DFT results

Crystal & Symmetry & Theory & Result \\
\hline
Heusler Ru2MnGa & Fm-3m, cubic & HSEsol & unit cell volume (16 atoms) 208.2 Å³; volume per atom 13.01 Å³ \\
B6 Nd1 & Pm-3m, cubic & vdW-DF-cx & unit cell volume 70.28 Å³; number of atoms in the cell 7; volume per atom 10.04 Å³ \\
Ga5Al3P3As5 & P3m1 & PET-OMAD-S (machine-learned potential) & unit-cell volume 348.9 Å³; number of formula units Z 1 \\
Al2 Cu1 Ru3 & P-3m1, trigonal & PBEsol & unit cell volume 77.68 Å³; number of formula units Z 1 \\
Ca4 O9 Ta2 & P63/m, hexagonal & r2SCAN & unit cell volume 416.0 Å³; number of formula units Z 2 \\
I4 O1 W1 & P-1, triclinic & rVV10 & cell volume V 188.3 Å³; number of formula units Z 1 \\
Al2 In1 Te3 & C2/m, monoclinic & r²SCAN+D4 & unit cell volume (Z = 4) 802.4 Å³ \\
layered perovskite Sr2IrO4 & - & r2SCAN & volume of the unit cell (56 atoms) 777.3 Å³; volume per atom 13.88 Å³ \\